Calculated properties

tetragonal Sr2PdH4 (space group No. 139) was studied in rSCAN, where its cell volume equals 209.0 Å³, its number of formula units Z equals 2 and its volume per atom equals 14.93 Å³. Within r²SCAN+rVV10, triclinic ReTeSe (space group No. 2) is found to have a cell volume (12 atoms) of 280.4 Å³. Within GGA-PBE, trigonal Cd3HgSe2Te2 (space group No. 156) is found to have a cell volume of 263.0 Å³ and a number of formula units Z of 1. tetragonal Rb2WI2Br4 (space group No. 139) was studied in r²SCAN+U+rVV10, where its cell volume equals 631.8 Å³ and its number of atoms in the cell equals 18.